Simulation summary

compound & space group & case & theory & remark & result \\
\hline
Cu2PtZn8 & #44 & - & r2SCAN meta-GGA & - & minimum Cu–Zn interatomic distance 2.44 Å; shortest Zn–Zn distance 2.52 Å; minimum Pt–Zn interatomic distance 2.61 Å \\
AsNbTi & #129 & - & PET-OMAD-S (machine-learned potential) & - & atomic volume 16.4 Å³/atom \\
Cu2MgY2 & #127 & neutral Mg vacancy (V_Mg), 30-atom supercell & HSE06 hybrid DFT & - & DOS within ~0.4 eV of EF 0.718 states/eV per atom \\
IrPd2Rh5 & #139 & - & r2SCAN meta-GGA & - & occupation n_4d per Rh atom 8.1; DOS-weighted average of E − EF over occupied Rh 4d states -3.02 eV; occupation n_5d per Ir atom 7.7; DOS-weighted average of E − EF over occupied Ir 5d states -3.82 eV; occupation n_4d per Pd atom 9.2; DOS-weighted average of E − EF over occupied Pd 4d states -3.11 eV \\
Magnéli phase O17Ti9(001) & - & terminated by O over Ti2O, from the bulk band edges & r²SCAN+U & - & surface ionization energy 4.14 eV \\
In2La5Rh3 & #199 & - & r2SCAN meta-GGA & - & computed electronic band gap 0.00 eV \\
InRh6Sc5 & #71 & - & r2SCAN meta-GGA & - & perceptual lightness L* 72; CIELAB a* 6; CIE b* 14; chroma C* 15 \\
Fe2Na14O9 & #2 & - & r²SCAN+U & - & magnetic polarization J 0.27 T \\
CNY3 & #44 & spin-orbit: if heavy & r²SCAN with the coupling to phonons & - & electronic heat capacity coefficient calculated with r2SCAN, after any correction for spin-orbit interaction 4.65 mJ/(mol K²) \\
FHfN & #14 & temperature: 300, mass of: Hf, mass: 91.2 & Boltzmann equation in the hybrid HSE06, with Hf's mass set to 91.2 & - & κC/(κP + κC) at room temperature (phonon BTE, HSE06, mass substitution on one element) 12.78 %; proportion of heat-carrying phonon scattering due to 4-phonon interactions at room temperature (Peierls-Boltzmann equation, HSE06 hybrid functional, one element assigned a different mass) 12.7 %; κL-weighted median phonon MFP at room temperature (HSE06 BTE, one element's atomic mass modified) 3.2 nm; HSE06 phonon BTE thermal conductivity in the a direction at room temperature with a modified mass for one atomic species 2.83 W/mK; κph,b (300 K, HSE06 BTE, modified mass for one atomic species) 5.12 W/mK; c-axis lattice thermal conductivity κl at room temperature from Boltzmann transport with the HSE06 hybrid functional and a modified mass for one element 6.18 W/mK \\
wurtzite GaN & P63mc & Al on Ga's site next to Ca on Ga's site & HSE06 hybrid DFT & - & total magnetic moment in charge state +1 2 μB; total magnetic moment in charge state 0 1 μB; total magnetic moment in charge state -1 0 μB \\
CuIn3La3Pd2(11-21) & #189 & terminated by half a plane of CuIn over 2 Pd & r2SCAN meta-GGA & - & vacuum work function 3.52 eV \\
CaIn & #139 & - & r2SCAN meta-GGA & - & Re(ε) at 633 nm -7.8; optical dielectric constant (imaginary part, 633 nm) 15 \\
Cr3Rh4 & #139 & -3% (001) biaxial strain & PET-OMat-S (machine-learned potential) & - & atomic volume 12.7 Å³/atom \\
Al3BN2P2 & #156 & - & GGA-PBEsol & - & wavenumber of the lowest-lying optical phonon at the Brillouin zone centre (negative if imaginary) -340.9 cm^-1 \\
AlO16Rh3Sr8 & #121 & - & r2SCAN meta-GGA & - & Vzz at the Al nucleus -1.89 ×10²¹ V/m²; electric field gradient asymmetry η at the aluminum nucleus 0.34; Al quadrupolar coupling constant CQ (absolute value) 6.70 MHz; highest-frequency Al NQR line 1.97 MHz \\
molybdenum diselenide (MoSe2) & #205 & - & BEEF-vdW & - & net magnetization 0.67 μB/atom \\
triclinic magnesium pyrovanadate & - & Mo-on-vanadium substitution (Mo_V), Wyck. 2i, x/a = 0.46, y/b = 0.15, z/c = 0.36 & HSE06 hybrid DFT & further charges may be stable & photoluminescence linewidth at room temperature for recombination of a valence-band hole with the defect in charge state 0 0.73 eV \\
MoNiRh & #44 & - & r2SCAN meta-GGA & - & elastic constant C44 167 GPa; elastic constant C55 69.8 GPa; elastic constant C66 161 GPa \\
AgAlCr4Se8 & F-43m & - & r2SCAN meta-GGA & - & modulus of rigidity 30.8 GPa; Young's modulus 81.3 GPa; Poisson's coefficient ν 0.32; ρ_calc 5.38 g cm⁻³; bulk modulus 75.7 GPa; universal elastic anisotropy index 0.23 \\
AgSe2Te & #139 & - & r2SCAN meta-GGA & - & bare conduction-electron plasma energy Ep 7.22 eV; first (lowest) plasmon energy 3.38 eV; spectral width of the transmission window above the plasmon 0.00 eV; plasmonic FOM (−Re ε/Im ε) at 633 nm 4.3; solar-weighted absorptance of an optically thick sample 13 %; daylight transmittance of a 10 nm film 46 % \\
PbPtSe & #198 & - & vdW-DF3-opt2 & - & net magnetization 0.00 μB/atom \\
Au2InTh & #225 & - & r2SCAN meta-GGA & - & reflectivity for light of wavelength 450 nm 39 %; reflectivity for light of wavelength 550 nm 47 %; reflectivity for light of wavelength 633 nm 69 %; reflectivity for light of wavelength 650 nm 72 % \\
cadmium selenite (CdSeO3) & #62 & - & r2SCAN meta-GGA & - & static εr 10.7 \\